Simulation summary

formula & symmetry & system & theory & result \\
\hline
Tl2MgGeCl6 & R-3 & - & r2SCAN+rVV10 & 3p orbital population per Cl atom (occupied states) 5.5; occupied Cl 3p band centre relative to the VBM -2.28 eV \\
Mg$_{2}$VRh$_{5}$B$_{2}$ & P4/mbm, no. 127 & double counting: fixed, bands: r2scan, kelvin: 600 & r2SCAN+DMFT at 600 K with a fixed double counting & share of the density of states projected onto magnetic ions at the poorer gap edge in dynamical mean-field theory (0 if there is no gap or a wide band sets it) 0.00 % \\